Calculated properties

Q: What does DFT-r2SCAN give for ordered Hg₀.₆Zn₀.₄Te (R3m, #160)?
A: The V/N is 32.7 Å³/atom.

Q: What does DFT-PBEsol give for Zr₈CoPd₆Au₂Pb₈ (P4̄2m, #111)?
A: The V/N is 21.4 Å³/atom.